## orthorhombic Ga$_2$BaTe$_2$Se$_2$ [#66]
r²SCAN+rVV10 results
electron mass (along c): 0.25 m_e
electron mass (along a): 0.35 m_e
electron mass (along b): 0.49 m_e

## Zr2Pt2Se7Te [P3m1], +1% uniaxial strain along [1-100]
r²SCAN+D3(BJ) results
mean transverse strain: -0.376 %

## rhombohedral Nb$_4$SnBa$_6$O$_{18}$ [#166], electron carriers
HSE06 + spin-orbit coupling results
Seebeck coefficient at 900 K (doping 1e+18 per cm³): -840 μV/K
Seebeck coefficient at 900 K (doping 1e+19 per cm³): -641 μV/K
Seebeck coefficient at 900 K (doping 1e+20 per cm³): -443 μV/K
Seebeck coefficient at 900 K (doping 1e+21 per cm³): -244 μV/K

## 1T-ZrS2 [P-3m1], (0001) surface, ending in S over Zr
r²SCAN+rVV10 results
cleavage energy: 19.1 meV/Å²
tensile surface stress averaged over directions: -0.1 N/m